DFT results

With r2SCAN meta-GGA, we obtain for Zn11NiSc in No. 12 a plasma frequency of 5.04 eV, a rms Fermi velocity of 5.99 ×10⁵ m/s, a resistivity times mean free path of 12.5 ×10⁻¹⁶ Ω m², a lowest plasma frequency of 4.82 eV, a highest plasma frequency of 5.40 eV and a resistivity times mean free path along best axis of 11.5 ×10⁻¹⁶ Ω m².
With r2SCAN meta-GGA, we obtain for SnSc5Se4 in No. 87 a plasma frequency of 4.06 eV, a rms Fermi velocity of 5.22 ×10⁵ m/s, a resistivity times mean free path of 16.6 ×10⁻¹⁶ Ω m², a lowest plasma frequency of 3.85 eV, a highest plasma frequency of 4.46 eV and a resistivity times mean free path along best axis of 13.8 ×10⁻¹⁶ Ω m².
With r2SCAN meta-GGA, we obtain for IrTa in No. 11 a plasma frequency of 5.38 eV, a rms Fermi velocity of 5.62 ×10⁵ m/s, a resistivity times mean free path of 10.1 ×10⁻¹⁶ Ω m², a lowest plasma frequency of 4.06 eV, a highest plasma frequency of 6.53 eV and a resistivity times mean free path along best axis of 6.40 ×10⁻¹⁶ Ω m².
With r2SCAN meta-GGA, we obtain for AlNi2Tm2 in No. 71 a plasma frequency of 4.11 eV, a rms Fermi velocity of 4.66 ×10⁵ m/s, a resistivity times mean free path of 14.5 ×10⁻¹⁶ Ω m², a lowest plasma frequency of 2.73 eV, a highest plasma frequency of 5.31 eV and a resistivity times mean free path along best axis of 9.86 ×10⁻¹⁶ Ω m².
Calculations on Sn2Au in No. 140 with r2SCAN meta-GGA yield a plasma frequency of 6.95 eV, a rms Fermi velocity of 11.6 ×10⁵ m/s, a resistivity times mean free path of 12.3 ×10⁻¹⁶ Ω m², a lowest plasma frequency of 6.93 eV, a highest plasma frequency of 6.98 eV and a resistivity times mean free path along best axis of 12.3 ×10⁻¹⁶ Ω m².
Calculations on GaCu2Se2S in No. 9 with r2SCAN meta-GGA yield a plasma frequency of 2.63 eV, a rms Fermi velocity of 3.31 ×10⁵ m/s, a resistivity times mean free path of 25.1 ×10⁻¹⁶ Ω m², a lowest plasma frequency of 2.22 eV, a highest plasma frequency of 3.04 eV and a resistivity times mean free path along best axis of 18.1 ×10⁻¹⁶ Ω m².
Calculations on Co3Mn4Y2C3 in No. 15 with r2SCAN meta-GGA yield a plasma frequency of 1.26 eV, a rms Fermi velocity of 1.41 ×10⁵ m/s, a resistivity times mean free path of 50.8 ×10⁻¹⁶ Ω m², a lowest plasma frequency of 0.88 eV, a highest plasma frequency of 1.54 eV and a resistivity times mean free path along best axis of 38.3 ×10⁻¹⁶ Ω m².
Calculations on IrB in No. 187 with r2SCAN meta-GGA yield a plasma frequency of 5.23 eV, a rms Fermi velocity of 5.25 ×10⁵ m/s, a resistivity times mean free path of 11.0 ×10⁻¹⁶ Ω m², a lowest plasma frequency of 4.07 eV, a highest plasma frequency of 5.72 eV and a resistivity times mean free path along best axis of 8.94 ×10⁻¹⁶ Ω m².
With r2SCAN meta-GGA, we obtain for BaIrCuZn in R3m a plasma frequency of 4.17 eV, a rms Fermi velocity of 5.46 ×10⁵ m/s, a resistivity times mean free path of 16.3 ×10⁻¹⁶ Ω m², a lowest plasma frequency of 2.40 eV, a highest plasma frequency of 4.82 eV and a resistivity times mean free path along best axis of 12.4 ×10⁻¹⁶ Ω m².
With r2SCAN meta-GGA, we obtain for Ga4Pd2RuLa in No. 166 a plasma frequency of 4.25 eV, a rms Fermi velocity of 5.43 ×10⁵ m/s, a resistivity times mean free path of 15.9 ×10⁻¹⁶ Ω m², a lowest plasma frequency of 2.33 eV, a highest plasma frequency of 4.93 eV and a resistivity times mean free path along best axis of 11.9 ×10⁻¹⁶ Ω m².
Calculations on Au5Ag6Mg in No. 12 with r2SCAN meta-GGA yield a plasma frequency of 7.06 eV, a rms Fermi velocity of 11.0 ×10⁵ m/s, a resistivity times mean free path of 11.3 ×10⁻¹⁶ Ω m², a lowest plasma frequency of 6.67 eV, a highest plasma frequency of 7.59 eV and a resistivity times mean free path along best axis of 10.0 ×10⁻¹⁶ Ω m².
Calculations on CaPt in P63/mmc with r2SCAN meta-GGA yield a plasma frequency of 4.46 eV, a rms Fermi velocity of 7.35 ×10⁵ m/s, a resistivity times mean free path of 19.5 ×10⁻¹⁶ Ω m², a lowest plasma frequency of 2.98 eV, a highest plasma frequency of 6.47 eV and a resistivity times mean free path along best axis of 10.2 ×10⁻¹⁶ Ω m².
With r2SCAN meta-GGA, we obtain for NpSi in No. 62 a plasma frequency of 2.72 eV, a rms Fermi velocity of 3.26 ×10⁵ m/s, a resistivity times mean free path of 22.9 ×10⁻¹⁶ Ω m², a lowest plasma frequency of 2.43 eV, a highest plasma frequency of 3.15 eV and a resistivity times mean free path along best axis of 18.0 ×10⁻¹⁶ Ω m².
Calculations on Sr4SbAs2 in I-42d with r2SCAN+rVV10 yield a plasma frequency of 1.70 eV, a rms Fermi velocity of 1.94 ×10⁵ m/s, a resistivity times mean free path of 37.7 ×10⁻¹⁶ Ω m², a lowest plasma frequency of 1.68 eV, a highest plasma frequency of 1.71 eV and a resistivity times mean free path along best axis of 37.5 ×10⁻¹⁶ Ω m².
Calculations on RuGd3 in No. 62 with r2SCAN meta-GGA yield a plasma frequency of 2.21 eV, a rms Fermi velocity of 2.53 ×10⁵ m/s, a resistivity times mean free path of 27.1 ×10⁻¹⁶ Ω m², a lowest plasma frequency of 2.00 eV, a highest plasma frequency of 2.53 eV and a resistivity times mean free path along best axis of 21.9 ×10⁻¹⁶ Ω m².
With r2SCAN+U, we obtain for PtNiO4 in No. 65 a plasma frequency of 0.78 eV, a rms Fermi velocity of 2.59 ×10⁵ m/s, a resistivity times mean free path of 229 ×10⁻¹⁶ Ω m², a lowest plasma frequency of 0.35 eV, a highest plasma frequency of 0.99 eV and a resistivity times mean free path along best axis of 147 ×10⁻¹⁶ Ω m².